Simulation summary

SevenNet-l3i5 (machine-learned potential) run on CaGe2IrMn (I-4m2, No. 119) finished: unit-cell volume = 181.4 Å³, number of atoms in the cell = 10
r²SCAN run on BiO12Y6 (R-3, No. 148) finished: unit cell volume (hexagonal axes, 57 atoms) = 794.6 Å³
PET-OMat-S (machine-learned potential) run on Hf2RhGa (Pmmm) finished: unit-cell volume = 71.69 Å³, number of atoms in the cell = 4
r²SCAN+rVV10 run on Br2HPm (R3m, No. 160) finished: conventional cell volume (hexagonal axes, Z = 3) = 283.0 Å³
PET-OMAD-S (machine-learned potential) run on BiIn (P4/mmm, No. 123) finished: volume of the unit cell (Z = 1) = 56.81 Å³, volume per atom = 28.41 Å³
r²SCAN run on tetragonal scheelite BiO4V finished: volume of the conventional unit cell (24 atoms) = 304.8 Å³, volume per atom = 12.70 Å³
r²SCAN+rVV10 run on SbSc2Te5 (C2/m, No. 12) finished: conventional cell volume = 1009 Å³, number of formula units Z = 4
r²SCAN+rVV10 run on Pb2S3Sn (Amm2, No. 38) finished: unit cell volume (Z = 4) = 604.2 Å³
DFT-LDA run on rocksalt BiSe finished: unit cell volume = 217.0 Å³, number of atoms in the cell = 8
r²SCAN run on O6Sc2Te (P42/mnm, No. 136) finished: conventional cell volume (Z = 2) = 212.4 Å³, volume per atom = 11.80 Å³
HISS run on Al2HfO6Sr (R3, No. 146) finished: unit cell volume (hexagonal axes, 30 atoms) = 312.5 Å³
HSEsol run on O4SnZr (Cmmm, No. 65) finished: cell volume V (Z = 2) = 146.3 Å³, volume per atom = 12.19 Å³
MACE-MPA-0 (machine-learned potential) run on M-type LuTaO4 (C2/c) finished: unit-cell volume = 288.0 Å³, number of atoms in the cell = 24, volume per atom = 12.00 Å³
r²SCAN+rVV10 run on Ac4CaS7 (Cm, No. 8) finished: unit cell volume (24 atoms) = 681.6 Å³
GGA-PBEsol run on O2SW (P4/mmm, No. 123) finished: volume of the conventional unit cell (Z = 1) = 67.87 Å³
r²SCAN run on Na2Mn2GeO5 (Pnma) finished: unit cell volume = 521.6 Å³, number of atoms in the cell = 40
HSE run on Ca6SSe3Te2 (C2/m, No. 12) finished: conventional cell volume = 667.8 Å³, number of formula units Z = 2
r²SCAN+U+rVV10 run on Cl5MoTl3 (Cmme, No. 67) finished: volume of the unit cell = 1009 Å³, number of formula units Z = 4
r²SCAN+rVV10 run on CHf5Si3 (P63/mcm, No. 193) finished: unit cell volume = 294.7 Å³, number of formula units Z = 2
MACE-MPA-0+D3(BJ) (machine-learned potential) run on Ag2NaTa3O9 (P-3m1) finished: volume of the unit cell (15 atoms) = 189.0 Å³
PET-OMat-S (machine-learned potential) run on Co2PdTi2 (P4/mbm, No. 127) finished: unit-cell volume (10 atoms) = 135.7 Å³
rev-vdW-DF2 run on CaO4SnZn2 (Imm2, No. 44) finished: unit cell volume = 256.2 Å³, number of formula units Z = 2, volume per atom = 16.01 Å³
r²SCAN run on NiP2Ta (Pnma, No. 62) finished: unit cell volume (Z = 4) = 218.2 Å³
r²SCAN run on InRh2U2 (P4/mbm, No. 127) finished: volume of the unit cell = 210.7 Å³, number of atoms in the cell = 10
r²SCAN run on ThOs2B2 (Fddd) finished: volume of the conventional unit cell (40 atoms) = 606.4 Å³
GGA-PBEsol run on KLaSe2 (R-3m, No. 166) finished: unit-cell volume (hexagonal axes) = 376.3 Å³, number of formula units Z = 3
MS2 run on N2Nb4O (P-6m2, No. 187) finished: cell volume V (7 atoms) = 87.86 Å³, volume per atom = 12.55 Å³
r²SCAN run on Sc3Au4Ga4 (Immm) finished: unit-cell volume = 398.9 Å³, number of atoms in the cell = 22
GGA-PBEsol run on AlCo3Zr2 (R-3m, No. 166) finished: unit-cell volume (hexagonal axes, 18 atoms) = 250.5 Å³, volume per atom = 13.92 Å³
PET-OMAD-S (machine-learned potential) run on As2GaIn2N (P3m1, No. 156) finished: unit-cell volume = 130.6 Å³, number of formula units Z = 1, volume per atom = 21.77 Å³
r²SCAN run on NaNbO2 (P63/mmc, No. 194) finished: volume of the unit cell = 87.12 Å³, number of formula units Z = 2
r²SCAN run on GaIn2N4Sc (I-4m2, No. 119) finished: unit cell volume = 186.5 Å³, number of atoms in the cell = 16